DFT results

Task: estimate the r2SCAN+U result for Li4Ni3Mn3Te2O16 (space group Cm, monoclinic).
Answer: per-atom electron population of the occupied Te(5p) states 1.3, VBM-referenced center of mass of the occupied Te 5p partial DOS -6.80 eV, per-atom electron population of the occupied O(2p) states 5.1 and VBM-referenced center of mass of the occupied O 2p partial DOS -3.89 eV

Q: What does r²SCAN give for TlFeO2 (space group P63mc, hexagonal)?
A: The crystallographic density D_x is 6.47 g cm⁻³ and the cohesive energy is 4.44 eV per atom.

Task: estimate the MS-PBEl result for ordered Mg1.5Zn0.5Ag (space group P4/mmm, tetragonal).
Answer: formation energy -0.23 eV per atom

Task: estimate the GGA-PBEsol result for K2YO6I (space group Fm-3m, cubic) (remark: doubtful).
Answer: harmonic mean of the directional hole effective masses 1.744 m_e

Task: estimate the r2SCAN + spin-orbit coupling result for HgCdOSe (space group Pca21, orthorhombic) (remark: The undoped crystal's own electrons and holes change the coefficient by 10 μV/K or more up to 10²⁰ per cm³ at 300 K, up to 10²¹ at 600 K and up to 10²¹ at 900 K, and the second set's often at heavier doping and lower temperature too. Those values, of which some even have their sign reversed, hang on the overlap, and on giving electrons and holes the same relaxation time. r2SCAN can close a real gap. HSE06 gives these bands a gap of 0.16 eV).
Answer: intrinsic Seebeck coefficient along the c axis at 300 K -34 μV K⁻¹, intrinsic Seebeck coefficient along the c axis at 600 K -40 μV K⁻¹ and intrinsic Seebeck coefficient along the c axis at 900 K -43 μV K⁻¹

Q: What does r²SCAN give for NaGdS2 (space group R-3m, rhombohedral)?
A: The mean atoms-in-molecules (AIM) basin volume for Na is 9.4 Å3, the mean atoms-in-molecules (AIM) basin volume for Gd is 16.6 Å3 and the mean atoms-in-molecules (AIM) basin volume for S is 33.4 Å3.

Task: estimate the r²SCAN result for BaMgAuZn2 (space group Imm2, orthorhombic).
Answer: color coordinate L* 83, a* (CIELAB colour) 9, b* 4 and metric chroma C*_ab 9

Task: estimate the HSE result for N on O's site in Ruddlesden-Popper SrLa2Al2O7 (space group I4/mmm) (site 4e at 0 0 0.3) (remark: further charges may be stable).
Answer: (+3/0) defect level above the top of the valence band 1.10 eV, (+3/0) defect level below the bottom of the conduction band 3.28 eV, (0/-1) defect level above the top of the valence band 1.81 eV and (0/-1) defect level below the bottom of the conduction band 2.57 eV